{"formula": "tetragonal Ba3O2Te", "sg": "I4/mmm", "xc": "r2SCAN+rVV10", "unit cell volume [Å³]": 342.8, "number of formula units Z": 2}
{"formula": "cubic Hf3N4", "xc": "DFT (PBEsol)", "conventional cell volume (28 atoms) [Å³]": 291.5}
{"formula": "trigonal NiCuIn", "sg": "P3m1", "xc": "DFT (PBEsol)", "unit cell volume (12 atoms) [Å³]": 167.2}
{"formula": "rhombohedral CsGa7", "sg": "R-3m", "xc": "DFT (r2SCAN)", "cell volume (hexagonal axes) [Å³]": 1104, "number of atoms in the cell": 48}
{"formula": "Hf2ZrSiC4", "sg": "P3m1", "xc": "hybrid DFT (HSE06)", "volume of the conventional unit cell [Å³]": 116.7, "number of atoms in the cell": 8}
{"formula": "Pt4SSe4Te3", "sg": "Pm", "xc": "rVV10", "cell volume [Å³]": 278.4, "number of formula units Z": 1, "volume per atom [Å³]": 23.20}
{"formula": "monoclinic ThCN", "sg": "C2/m", "xc": "DFT (PBEsol)", "unit cell volume (Z = 4) [Å³]": 197.6}
{"formula": "In3BAsSb3", "sg": "R3m", "xc": "AM05", "volume of the unit cell (hexagonal axes, 24 atoms) [Å³]": 705.1, "volume per atom [Å³]": 29.38}
{"formula": "zircon-type LuPO4", "xc": "BEEF-vdW", "conventional cell volume (Z = 4) [Å³]": 286.3}
{"formula": "cubic NaRa2ReO6", "sg": "Fm-3m", "xc": "revTPSS", "cell volume V [Å³]": 599.5, "number of formula units Z": 4}
{"formula": "hexagonal Mg4PtPdGe2", "sg": "P-6m2", "xc": "DFT (PBEsol)", "unit-cell volume [Å³]": 140.5, "number of atoms in the cell": 8}
{"formula": "monoclinic TlSiTe3", "sg": "C2/m", "xc": "rVV10", "unit cell volume [Å³]": 665.5, "number of atoms in the cell": 20, "volume per atom [Å³]": 33.27}
{"formula": "tetragonal BaMn2As2", "sg": "I4/mmm", "xc": "CHGNet 0.3.0 (machine-learned potential)", "unit cell volume (10 atoms) [Å³]": 215.8}
{"formula": "Ruddlesden-Popper Sr2TiO4", "xc": "DFT (r2SCAN)", "volume of the unit cell [Å³]": 190.3, "number of formula units Z": 2}
{"formula": "hexagonal Sc5Ge3", "sg": "P63/mcm", "xc": "DFT (r2SCAN)", "cell volume (Z = 2) [Å³]": 321.9, "volume per atom [Å³]": 20.12}
{"formula": "tetragonal Zr4TiCu", "sg": "P4/mmm", "xc": "PET-OMat-S (machine-learned potential)", "unit cell volume [Å³]": 121.6, "number of formula units Z": 1}
{"formula": "monoclinic LaN2", "sg": "C2/c", "xc": "DFT (r2SCAN)", "volume of the conventional unit cell [Å³]": 175.8, "number of atoms in the cell": 12}
{"formula": "cubic NaCsGeCl6", "sg": "F-43m", "xc": "DFT (PBEsol)", "cell volume V [Å³]": 1064, "number of formula units Z": 4, "volume per atom [Å³]": 29.55}
{"formula": "C4H6N4O3Se2", "sg": "P-1", "xc": "rVV10", "volume of the unit cell (38 atoms) [Å³]": 428.0}
{"formula": "ZnRhF6", "sg": "R-3", "xc": "r2SCAN+rVV10", "unit cell volume (hexagonal axes) [Å³]": 282.8, "number of formula units Z": 3}
{"formula": "trigonal BaLaIr", "sg": "P3m1", "xc": "PET-MAD-S 1.6 (machine-learned potential)", "unit cell volume (3 atoms) [Å³]": 114.9}
{"formula": "Ti4TaNbRu6", "sg": "Amm2", "xc": "DFT (PBEsol)", "unit cell volume [Å³]": 350.2, "number of atoms in the cell": 24}
{"formula": "trigonal Ti3Mo2Ge3C8", "sg": "P3m1", "xc": "DFT (r2SCAN)", "cell volume V (Z = 1) [Å³]": 202.6, "volume per atom [Å³]": 12.66}
{"formula": "trigonal Hf3NbAl2C2", "sg": "P3m1", "xc": "MACE-MPA-0 (machine-learned potential)", "cell volume (Z = 1) [Å³]": 129.4, "volume per atom [Å³]": 16.17}
{"formula": "cubic Ti3Fe4Ge", "sg": "Im-3m", "xc": "DFT (r2SCAN)", "volume of the unit cell (16 atoms) [Å³]": 195.7}
{"formula": "tetragonal CsNaCd2P2", "sg": "P4mm", "xc": "MACE-MPA-0 (machine-learned potential)", "volume of the unit cell [Å³]": 173.3, "number of formula units Z": 1}
{"formula": "monoclinic PdCdO3", "sg": "Cc", "xc": "DFT (PBEsol)", "cell volume [Å³]": 262.0, "number of formula units Z": 4}
{"formula": "orthorhombic K3VO4", "sg": "Pnma", "xc": "DFT (r2SCAN)", "cell volume [Å³]": 556.5, "number of atoms in the cell": 32, "volume per atom [Å³]": 17.39}
{"formula": "orthorhombic Ag2Au2Ga", "sg": "Cmcm", "xc": "DFT (r2SCAN)", "unit cell volume [Å³]": 356.4, "number of atoms in the cell": 20}
{"formula": "Sn3SiO8", "sg": "R-3", "xc": "vdW-DF-cx", "unit-cell volume (hexagonal axes) [Å³]": 376.7, "number of formula units Z": 3}
{"formula": "Zn4SnTe5", "sg": "R-3m", "xc": "rev-vdW-DF2", "unit cell volume (hexagonal axes, Z = 3) [Å³]": 778.0, "volume per atom [Å³]": 25.93}
{"formula": "orthorhombic Mg2ZnO3", "sg": "Immm", "xc": "DFT (r2SCAN)", "conventional cell volume [Å³]": 113.3, "number of formula units Z": 2}